{"compound": "LaBiOSe2", "space_group": "P4/nmm", "method": "HSE06 + spin-orbit coupling", "intrinsic electrical conductivity in the a direction divided by the relaxation time at 300 K [×10¹⁸ per Ω m s]": 0.0031, "intrinsic electrical conductivity in the a direction divided by the relaxation time at 600 K [×10¹⁸ per Ω m s]": 0.42, "intrinsic electrical conductivity in the a direction divided by the relaxation time at 900 K [×10¹⁸ per Ω m s]": 2.5}
{"compound": "HgCdTe2", "space_group": "I-42d", "method": "HSE06 + spin-orbit coupling", "intrinsic electrical conductivity in the a direction divided by the relaxation time at 300 K [×10¹⁸ per Ω m s]": 0.00010, "intrinsic electrical conductivity in the a direction divided by the relaxation time at 600 K [×10¹⁸ per Ω m s]": 0.028, "intrinsic electrical conductivity in the a direction divided by the relaxation time at 900 K [×10¹⁸ per Ω m s]": 0.22, "σcc/τ at zero doping and T = 300 K [×10¹⁸ per Ω m s]": 0.00010, "σcc/τ at zero doping and T = 600 K [×10¹⁸ per Ω m s]": 0.028, "σcc/τ at zero doping and T = 900 K [×10¹⁸ per Ω m s]": 0.22}